Ba₂SrRe₂N₆ in C2/m; r2SCAN meta-GGA; energy offset between the first and second valence bands: 0.23 eV
monoclinic ZrO₂, titanium-vacancy pair (TiZr–VZr); r2SCAN meta-GGA (remark: Ti_Zr–v_Zr can rearrange into a lower defect); minimum computed energy of the pair at 4.56 Å relative to the pair at its shortest separation (total charge -4): 0.46 eV
ordered Sn₀.₈Ge₀.₂Te in I4/mmm, uniaxially strained by +3% along [001]; r2SCAN meta-GGA; E_strain: 9.100 meV/atom; σ_uniaxial (tensile > 0): 2.807 GPa
KAu₃SnSi₂Te₆ in R3; Boltzmann equation in r2SCAN+rVV10; average phonon broadening relative to mode frequency at room temperature from the BTE with the r2SCAN functional: 36.13 %
NiB in P6₃/mmc; DFT (PBEsol); lowest Γ-point phonon frequency excluding acoustic modes (imaginary reported as negative): 207.0 cm^-1
Ta₂Co in I4/mcm; HSE06 hybrid DFT (remark: doubtful: it includes the strain energy of another functional's geometry); heat of formation: -0.05 eV per atom
Y₂Mg₅ in Ibam; r2SCAN meta-GGA; Fermi-level density of states: 0.85 per eV per atom
SrMg2Al9 in R-3m; r2SCAN meta-GGA; Drude plasma frequency: 6.00 eV; Fermi-surface rms average of vF: 7.86 ×10⁵ m/s; ρ·λ: 11.5 ×10⁻¹⁶ Ω m²; minimum unscreened plasma frequency: 5.78 eV; maximum plasma frequency: 6.42 eV; ρλ product along the best axis: 10.2 ×10⁻¹⁶ Ω m²